Computed values

compound & symmetry & system & method & γ$_{surf}$ [J/m²] \\
\hline
Fe$_{6}$Ga$_{2}$N & Fm$\bar{3}$m, cubic & (100) face & r2SCAN & 1.71 \\
V$_{3}$WNi$_{2}$N & Fd$\bar{3}$m, cubic & (110) face, spin-unpolarized & r2SCAN & 3.01 \\